C2H10K4N2OPbSe4 in P-1 by r²SCAN+rVV10 → electrons per atom (filled shells, H 1s) 0.6, band centre from the valence band top (filled shells, H 1s) -6.33 eV, electrons per atom (filled shells, Se 4p) 4.9, band centre from the valence band top (filled shells, Se 4p) -0.84 eV